Calculated properties

Compound & Space group & Method & Real relative permittivity (n² − k²) at 633 nm & Optical dielectric constant (imaginary part, 633 nm) \\
\hline
NiCuAs & P4/nmm & r²SCAN & -4.0 & 14 \\
orthorhombic CaLaCuGe$_{3}$ & #69 & r²SCAN & 6.6 & 19 \\